According to r²SCAN, the sodium osmium oxide Na3Os2O7 (space group I4/mmm) has a unit cell volume of 287.3 Å³ and a number of atoms in the cell of 24.
According to r²SCAN, the scandium platinum boride Sc2Pt6B (space group Fm-3m) has a unit cell volume (Z = 4) of 549.5 Å³ and a volume per atom of 15.26 Å³.
According to GGA-PBEsol, Ta4P4TeSe3 (space group C2) (remark: doubtful: it relaxed to a cell whose proportions differ from the given one's by over 8%) has a unit cell volume (24 atoms) of 420.6 Å³.
According to MS-B86bl, the scandium cobalt boride ScCo3B2 (space group P6/mmm) has a unit cell volume of 60.59 Å³ and a number of formula units Z of 1.
At the r²SCAN+rVV10 level, Li2TeCl6 (space group P-31m) shows a unit cell volume of 207.1 Å³ and a number of formula units Z of 1.
At the r²SCAN level, BeF2 (space group P6222) shows a unit cell volume of 109.1 Å³ and a number of formula units Z of 3.
At the PET-OMAD-S+D3(BJ) (machine-learned potential) level, In4GeP2Te (space group I-42m) shows a unit cell volume of 442.6 Å³, a number of atoms in the cell of 16 and a volume per atom of 27.66 Å³.
According to GGA-PBEsol, SnZn4SeTe4 (space group I4/mmm) has a unit cell volume of 466.6 Å³, a number of atoms in the cell of 20 and a volume per atom of 23.33 Å³.
According to SevenNet-0 (machine-learned potential), the sodium neodymium selenide NaNdSe2 (space group R-3m) has a unit cell volume (hexagonal axes, 12 atoms) of 335.6 Å³.
At the TM level, the Hf-V-W compound HfV4W (space group F-43m) shows a unit cell volume of 359.0 Å³ and a number of atoms in the cell of 24.
According to B3LYP, bixbyite yttrium oxide has a unit cell volume (Z = 16) of 1217 Å³.
According to optPBE-vdW, the Pt-Ag-Ga compound PtAgGa2 (space group Pmc2_1) has a unit cell volume (8 atoms) of 141.2 Å³ and a volume per atom of 17.64 Å³.